CsPd15S2 (#147), (0001) surface plane by RPBE -> ΔE_H (RPBE) 0.05 eV
Ca2RhZrO6 (#14) by r2SCAN meta-GGA -> zz component of the Ca electric-field-gradient tensor in its principal axis system -2.08 ×10²¹ V/m², (V_xx − V_yy)/V_zz at the Ca site 0.23, absolute value of the nuclear quadrupole coupling constant of calcium 2.05 MHz, highest-frequency Ca NQR line 0.437 MHz, zz component of the Rh electric-field-gradient tensor in its principal axis system -15.5 ×10²¹ V/m², (V_xx − V_yy)/V_zz at the Rh site 0.17
Mn3FeCo4 (#139) by GGA-PBEsol (remark: doubtful) -> atomic volume 10.4 Å³ per atom
MnAl2Te4 (I-4) by r2SCAN+rVV10 -> ΔE_hull 0.0 meV per atom, cohesion energy 3.55 eV per atom, calculated density 4.67 g/cm3, formation enthalpy with spin-orbit coupling -0.540 eV per atom
TaW7 (#123) by MACE-MPA-0 (machine-learned potential) -> lowest zone-center optical phonon frequency (negative if imaginary) 126.3 cm⁻¹
Mn3TiO8 (#186) by r2SCAN+U -> 3d orbital population per Mn atom (occupied states) 4.8, occupied Mn 3d band centre relative to the VBM -3.86 eV, 3d orbital population per Ti atom (occupied states) 1.8, occupied Ti 3d band centre relative to the VBM -3.25 eV, 2p orbital population per O atom (occupied states) 4.9, occupied O 2p band centre relative to the VBM -2.78 eV
K3PaBr6 (#14) by r2SCAN+rVV10 -> total magnetic moment per atom 0.20 Bohr magnetons per atom
ordered CuZn0.5Cd0.5GaS3 (#1), biaxial ε_∥ = +1.2%, (001) plane by DD-RSH-CAM -> theoretical lowest direct bandgap 2.192 eV
CsAm(SO4)2 (P-3) by HSE06 hybrid DFT -> theoretical smallest valence-to-conduction band separation at the same k-point 3.51 eV
RbSb(PO4)2 (#147) by r2SCAN meta-GGA -> 4p orbital population per Rb atom (occupied states) 6.0, occupied Rb 4p band centre relative to the VBM -7.56 eV, 5s orbital population per Sb atom (occupied states) 0.7, occupied Sb 5s band centre relative to the VBM -10.12 eV, 5p orbital population per Sb atom (occupied states) 1.1, occupied Sb 5p band centre relative to the VBM -6.89 eV
Al3Si (Pm-3m) by r2SCAN+D3(BJ) -> atomic volume 15.0 Å³ per atom
NbV2Rh3 (#123) by r2SCAN+SOC -> V orbital moment for magnetization along the c axis 0.006 μB, μ_orb of V (spins ∥ a) -0.002 μB